Simulation summary

- Ti4V5 in I4/mmm: r2SCAN+D3(BJ) (remark: doubtful: the cells may be in different spin or electronic states, so their differences needn't come from the stated change) density of states within about 0.2 eV of the Fermi level 1.837 states/eV per atom